DFT results

Compound	Symmetry	Functional	rms displacement of S along one axis at 0 K [pm]	rms displacement of S along one axis at 300 K [pm]	rms displacement of Zn along one axis at 0 K [pm]	rms displacement of Zn along one axis at 300 K [pm]	rms displacement of Se along one axis at 0 K [pm]	rms displacement of Se along one axis at 300 K [pm]
ZnIn2Se3S	P1	r²SCAN	5.3	11.1	4.9	12.0	4.4	10.9